DFT results

NbTaI6Br2 [C2] was studied in HSE06+D3, where its cell volume V equals 721.9 Å³, its number of formula units Z equals 2 and its volume per atom equals 36.09 Å³.